strontium palladium oxide Sr₄PdO₆ [R-3c], at a temperature of 300 K by r²SCAN → lattice thermal conductivity within one 100 nm grain (a) 2.6 W/(m K), lattice thermal conductivity within one 100 nm grain (b) 2.6 W/(m K), lattice thermal conductivity within one 100 nm grain (c) 3.5 W/(m K)
CuO₈S₂Zn [P2₁/c], at a temperature of 600 K by r²SCAN → lattice thermal conductivity within one 100 nm grain (a) 1.4 W/(m K), lattice thermal conductivity within one 100 nm grain (b) 1.6 W/(m K), lattice thermal conductivity within one 100 nm grain (c) 1.6 W/(m K)
hexagonal La2O2S [P-3m1], at 600 K by r²SCAN → lattice thermal conductivity within one 100 nm grain (a) 3.9 W/(m K), lattice thermal conductivity within one 100 nm grain (b) 3.9 W/(m K), lattice thermal conductivity within one 100 nm grain (c) 2.5 W/(m K)
strontium nickel oxide Sr₄NiO₆ [R-3c], at a temperature of 600 K by r2SCAN+U → lattice thermal conductivity within one 100 nm grain (a) 1.9 W/(m K), lattice thermal conductivity within one 100 nm grain (b) 1.9 W/(m K), lattice thermal conductivity within one 100 nm grain (c) 2.2 W/(m K)
barium calcium carbonate (BaCa(CO₃)₂) [P2₁/m], at a temperature of 300 K by r²SCAN → lattice thermal conductivity within one 100 nm grain (a) 1.2 W/(m K), lattice thermal conductivity within one 100 nm grain (c) 0.92 W/(m K)
magnesium zinc selenide MgZnSe₂ [Pmn2₁], at a temperature of 300 K by r2SCAN+rVV10 → lattice thermal conductivity within one 100 nm grain (a) 7.4 W/(m K), lattice thermal conductivity within one 100 nm grain (b) 5.4 W/(m K), lattice thermal conductivity within one 100 nm grain (c) 6.0 W/(m K)
ClNd₃O₈Si₂ [C2/c], at a temperature of 300 K by r²SCAN → lattice thermal conductivity within one 100 nm grain (a) 1.3 W/(m K), lattice thermal conductivity within one 100 nm grain (b) 1.4 W/(m K), lattice thermal conductivity within one 100 nm grain (c) 1.7 W/(m K)
AsInS₄ [I-4], at a temperature of 600 K by r2SCAN+rVV10 → lattice thermal conductivity within one 100 nm grain (a) 0.84 W/(m K), lattice thermal conductivity within one 100 nm grain (b) 0.84 W/(m K), lattice thermal conductivity within one 100 nm grain (c) 1.2 W/(m K)